First-principles data

r2SCAN meta-GGA predicts that AgCd2InS4 [Pmn21] has a density of 4.78 g cm⁻³, an E$_{compound}$ − E$_{competing}$ phases of 1 meV/atom and a cohesive energy E$_c$ of 3.09 eV per atom.
r2SCAN meta-GGA gives Zn$_2$SiSe$_4$ [I$\bar{4}$2m] a density of 4.69 g cm⁻³, an E$_{compound}$ − E$_{competing}$ phases of 12 meV/atom and a cohesive energy E$_c$ of 3.23 eV per atom.
r2SCAN meta-GGA predicts that ordered GaAs$_{0.5}$Sb$_{0.5}$ [P4/nmm] has a density of 6.377 g cm⁻³, a mean nearest-neighbour (NN) spacing of 2.708 Å, a unit-cell parameter a of 5.383 Å, a c lattice constant of 6.041 Å and an average of the 6 shortest interatomic distances from the Ga site of 2.849 Å.
r²SCAN+rVV10 predicts that beta-SnS [Cmcm] has a density of 5.25 g cm⁻³, an E$_{compound}$ − E$_{competing}$ phases of 23 meV/atom and a cohesive energy E$_c$ of 3.77 eV per atom. Experiment gives SnS (Pnma) a cohesive energy of 682 kJ/mol, or 3.53 eV per atom (heats of formation). Experiment gives SnS (herzenbergite, GeS type, Pnma) a density of 5.197 g/cm³ (298 K, X-ray diffraction).
r2SCAN meta-GGA predicts that SrLa$_2$WO$_7$ [P2$_1$/c] has a density of 7.01 g cm⁻³, an E$_{compound}$ − E$_{competing}$ phases of -17 meV/atom and a cohesive energy E$_c$ of 6.69 eV per atom.
r2SCAN meta-GGA gives Ba2LaRuO6 [C2/m] a density of 6.47 g cm⁻³.
r²SCAN+rVV10 gives amorphous Si$_{0.77}$Y$_{0.23}$O$_{0.72}$N$_{0.78}$ (remark: a learned potential made the glass) a density of 3.473 g cm⁻³, a Young's modulus (Y) of 151.934 GPa, a mean coordination of the cations of 4.554, an average bond distance of 1.922 Å and a formation energy relative to the pure elements of -2.139 eV per atom.
r2SCAN meta-GGA gives Ca3N2 [R-3c] a density of 2.72 g cm⁻³, an E$_{compound}$ − E$_{competing}$ phases of 17 meV/atom and a cohesive energy E$_c$ of 4.10 eV per atom. When Ca3N2 (γ, orthorhombic) is measured, the density is 2.73 g/cm³ (theoretical density).
r2SCAN meta-GGA predicts that Na2CdSiO4 [Pc] has a density of 3.78 g cm⁻³ and an E$_{compound}$ − E$_{competing}$ phases of 7 meV/atom.
r²SCAN+rVV10 gives amorphous (Ta$_2$O$_5$)$_{0.342}$(ZrO$_2$)$_{0.349}$(TiO$_2$)$_{0.309}$ (remark: a learned potential made the glass) a density of 6.217 g cm⁻³, a Young's modulus (Y) of 97.129 GPa, a mean coordination of the cations of 5.743, an average bond distance of 1.996 Å and a formation energy relative to the pure elements of -3.222 eV per atom.
r2SCAN meta-GGA predicts that Hf4SnC2Se [P-6m2] has a density of 11.68 g cm⁻³, a mean nearest-neighbour (NN) spacing of 2.446 Å, a unit-cell parameter a of 3.387 Å, a c lattice constant of 13.39 Å and an average of the 3 shortest interatomic distances from the Hf site of 2.292 Å.
r2SCAN meta-GGA gives Hf$_2$TaWC$_4$ [Cmmm] a density of 13.93 g cm⁻³, a mean nearest-neighbour (NN) spacing of 2.247 Å, a unit-cell parameter a of 6.383 Å, a b-axis length of 8.991 Å, a c lattice constant of 3.198 Å and an average of the 6 shortest interatomic distances from the W site of 2.248 Å.
r2SCAN meta-GGA gives CaYHfCu4Ge4 [Imm2] a density of 7.62 g cm⁻³, an E$_{compound}$ − E$_{competing}$ phases of 14 meV/atom, a cohesive energy E$_c$ of 4.51 eV per atom and a DOS at the Fermi level of 0.14 per eV per atom.
r²SCAN+rVV10 predicts that CuBiSb$_2$ [P$\bar{3}$] has a density of 7.94 g cm⁻³, an E$_{compound}$ − E$_{competing}$ phases of 30 meV/atom, a cohesive energy E$_c$ of 3.04 eV per atom and a DOS at the Fermi level of 0.27 per eV per atom.
r2SCAN meta-GGA predicts that amorphous Zr$_{61}$Ti$_{39}$ (at.%) (remark: a learned potential made the glass) has a density of 5.886 g cm⁻³, a mean coordination number of 12.14, an average bond distance of 3.092 Å and a formation energy relative to the pure elements of 0.136 eV per atom.
r2SCAN meta-GGA gives InPO$_4$ [Imma] a density of 4.14 g cm⁻³, an E$_{compound}$ − E$_{competing}$ phases of 46 meV/atom and a cohesive energy E$_c$ of 5.07 eV per atom. Experimentally, InPO4 (orthorhombic, Cmcm) has a density of 4.91 g/cm³ (calculated from lattice parameters).
r2SCAN meta-GGA predicts that U$_2$RhGe$_2$ [C2/m] has a density of 11.42 g cm⁻³, an E$_{compound}$ − E$_{competing}$ phases of 14 meV/atom, a cohesive energy E$_c$ of 5.41 eV per atom and a DOS at the Fermi level of 0.83 per eV per atom.
r²SCAN+D4 gives HfPo$_2$ [P$\bar{3}$m1] a density of 9.76 g cm⁻³, an E$_{compound}$ − E$_{competing}$ phases of -134 meV/atom and a DOS at the Fermi level of 0.26 per eV per atom.
r2SCAN meta-GGA gives amorphous Ti$_{58}$Co$_{31}$Ta$_{11}$ (at.%) (remark: a learned potential made the glass) a density of 7.344 g cm⁻³, a mean coordination number of 12.523, an average bond distance of 2.779 Å and a formation energy relative to the pure elements of -0.067 eV per atom.
r²SCAN+rVV10 predicts that amorphous (Al$_2$O$_3$)$_{0.199}$(ZrO$_2$)$_{0.397}$(La$_2$O$_3$)$_{0.171}$(HfO$_2$)$_{0.233}$ (remark: a learned potential made the glass) has a density of 5.866 g cm⁻³, a Young's modulus (Y) of 120.577 GPa, a mean coordination of the cations of 6.063, an average bond distance of 2.170 Å and a formation energy relative to the pure elements of -3.595 eV per atom.
r²SCAN+rVV10 gives HfInBiSe [C2/c] a density of 9.46 g cm⁻³, an E$_{compound}$ − E$_{competing}$ phases of 46 meV/atom, a cohesive energy E$_c$ of 4.31 eV per atom and a DOS at the Fermi level of 0.17 per eV per atom.
r²SCAN+rVV10 predicts that Sb$_2$P$_4$O$_{13}$ [C2/c] has a density of 3.71 g cm⁻³.
r2SCAN meta-GGA predicts that Sr$_2$Nb$_2$O$_5$ [I4/mmm] has a density of 5.72 g cm⁻³ and a DOS at the Fermi level of 0.279 per eV per atom.
r²SCAN+rVV10 predicts that Ca$_3$BiSb [Pmmn] has a density of 4.49 g cm⁻³.
r2SCAN meta-GGA gives In$_2$B$_2$N$_3$Sb [Imm2] a density of 4.627 g cm⁻³, a mean nearest-neighbour (NN) spacing of 1.665 Å, a unit-cell parameter a of 3.660 Å, a b-axis length of 9.058 Å, a c lattice constant of 8.985 Å and an average of the 2 shortest interatomic distances from the Sb site of 2.323 Å.
r²SCAN+rVV10 gives Y2ZrGeTe6 [C2/m] a density of 5.63 g cm⁻³, an E$_{compound}$ − E$_{competing}$ phases of 74 meV/atom and a cohesive energy E$_c$ of 4.48 eV per atom.
r²SCAN+U+rVV10 predicts that Na$_4$Fe$_5$O$_{10}$ [P$\bar{1}$] has a density of 4.22 g cm⁻³ and an E$_{compound}$ − E$_{competing}$ phases of 26 meV/atom.
r²SCAN+rVV10 predicts that Ga$_3$Br$_5$ [Cm] has a density of 4.06 g cm⁻³, an E$_{compound}$ − E$_{competing}$ phases of 24 meV/atom and a cohesive energy E$_c$ of 2.83 eV per atom.
r2SCAN meta-GGA gives LiVO$_3$ [C2/c] a density of 2.73 g cm⁻³, an E$_{compound}$ − E$_{competing}$ phases of -7 meV/atom and a cohesive energy E$_c$ of 5.48 eV per atom. As measured, it has a density of 3.0005 g/cm³ (monoclinic).
r2SCAN meta-GGA predicts that Co3Al [P4/mmm] has a density of 7.45 g cm⁻³, an E$_{compound}$ − E$_{competing}$ phases of 16 meV/atom, a cohesive energy E$_c$ of 4.70 eV per atom and a DOS at the Fermi level of 0.46 per eV per atom.
r2SCAN meta-GGA predicts that LiLa3TiO7 [P21] has a density of 6.21 g cm⁻³, an E$_{compound}$ − E$_{competing}$ phases of 15 meV/atom and a cohesive energy E$_c$ of 6.63 eV per atom.
r²SCAN+U predicts that FeVO$_3$ [R3c] has a density of 5.06 g cm⁻³ and an E$_{compound}$ − E$_{competing}$ phases of 16 meV/atom.